Simulation summary

Calculations on NaLiSe2 (space group P-3m1, No. 164) with PBEsol yield a conventional cell volume of 350.8 Å³ and a number of formula units Z of 4.

With r²SCAN, we obtain for Ca2Sn3O8 (space group C2/m, No. 12) a conventional cell volume of 360.4 Å³, a number of atoms in the cell of 26 and a volume per atom of 13.86 Å³.

With HSE06, we obtain for Ti5Co (space group Cmmm, No. 65) a conventional cell volume of 186.7 Å³ and a number of atoms in the cell of 12.

Calculations on CaHgOCl2 (space group C2/m, No. 12) with r2SCAN+rVV10 yield a conventional cell volume (Z = 4) of 443.2 Å³.

Calculations on Ba3SeO6 (space group R-3, No. 148) with r²SCAN yield a conventional cell volume (hexagonal axes, 30 atoms) of 475.2 Å³.

With r²SCAN, we obtain for Ba2InBS5 (space group Cm, No. 8) a conventional cell volume of 478.6 Å³ and a number of atoms in the cell of 18.

With r²SCAN, we obtain for MgY2ZrN4 (space group I-42m, No. 121) a conventional cell volume of 261.0 Å³ and a number of formula units Z of 2.

With LDA, we obtain for CdZn3SeS3 (space group Amm2, No. 38) a conventional cell volume (16 atoms) of 327.3 Å³.

With MACE-MPA-0 (machine-learned potential), we obtain for Sc2LiCu2 (space group I4/mmm, No. 139) a conventional cell volume of 177.5 Å³ and a number of atoms in the cell of 10.

With optB88-vdW, we obtain for L12 NbRu3 (space group Pm-3m) a conventional cell volume (4 atoms) of 59.27 Å³ and a volume per atom of 14.82 Å³.

Calculations on NiSnSb (space group R-3m) with PBEsol yield a conventional cell volume (hexagonal axes) of 367.9 Å³ and a number of formula units Z of 6.

With r2SCAN+rVV10, we obtain for PdPb (space group P63/mmc) a conventional cell volume (4 atoms) of 86.48 Å³.